formula; symmetry; case; functional; cubic anharmonic force as a percentage of the harmonic force at classical thermal displacements; Γ_4ph as a percentage of Γ_total for heat-carrying phonons; percentage of κ_lat carried by phonon coherences
CrSiAsO; Pmc21; at 600 K; r²SCAN; 26; 14; 28
Nb3Ir; Pm-3n; at 600 K; r²SCAN; 14; 9; 3
Ca2PdNbO6; #11; at 600 K; r²SCAN; 23; 15; 29
double perovskite NaGdMgWO6; -; at 600 K; r²SCAN; 21; 8; 29
iron dititanate; #15; at 600 K; r²SCAN+U; 22; 10; 32
Na2UTeO7; #40; at 300 K; r²SCAN; 14; 21; 28
MnSc2CrO6; #14; at 300 K; r²SCAN+U; 14; 8; 9
magnesium indium telluride; #82; at 600 K; r²SCAN+rVV10; 29; 19; 5
D022 vanadium trialuminide; -; at 600 K; r²SCAN; 16; 23; 2
Li4Al3Ge3O12Cl; #218; at 600 K; r²SCAN; 22; 16; 19
NpOCl4; I4/m; at 300 K; r²SCAN+rVV10; 19; 23; 4
Ag4Ni3Sb2O10; C2/m; at 300 K; r²SCAN+U; 16; 16; 3
AgAlCr4Se8; #216; at 300 K; r²SCAN; 17; 7; 3
Co3O4; Fd-3m; at 300 K; r²SCAN+U; 14; 3; 1
Nb3O7F; #8; at 300 K; r²SCAN; 14; 10; 8
BaPdO3; P63cm; at 600 K; r²SCAN; 21; 10; 8
zinc aluminum selenide; #82; at 300 K; r²SCAN; 17; 7; 1
CaZnCo2F8; #65; at 300 K; r²SCAN+U; 23; 20; 16
BeAs2; #14; at 600 K; r²SCAN; 20; 12; 1
BaAl2Ti2O8; #147; at 600 K; r²SCAN; 22; 19; 24
Hf2ZrNi4As4; #6; at 300 K; r²SCAN; 17; 4; 3
Ba2Fe2OS2F2; #139; at 300 K; r²SCAN; 20; 12; 7
AlSe; C2/m; at 300 K; r²SCAN+rVV10; 17; 7; 1
niobium pyrophosphate; #4; at 600 K; r²SCAN; 19; 35; 41
Ag3TaSe2S2; Cmm2; at 300 K; r²SCAN+rVV10; 21; 38; 5
ordered CuIn0.75Al0.25Se2; #1; at 300 K; r²SCAN; 22; 16; 3
Sr2CaP4; Fdd2; at 300 K; r²SCAN+rVV10; 20; 10; 8
YAgW2O8; #12; at 600 K; r²SCAN; 20; 19; 54
Pd2In3; #164; at 300 K; r²SCAN; 22; 9; 6
Mo3Al8; #12; at 600 K; r²SCAN; 16; 6; 7
SrNi2F8; C2; at 600 K; r²SCAN+U; 25; 19; 36
BaDyFe4O7; #1; at 300 K; r²SCAN+U; 22; 18; 35